1T-TiS2 (P-3m1), gap: HSE06, wavelength: 248, period: 100, width: 30, height: 150 by Meep, on r2SCAN with the gap of HSE06 -> extinction ratio of the wire grid at 248 nm 38.9 dB, wire-grid polarizer transmittance at 248 nm 42 %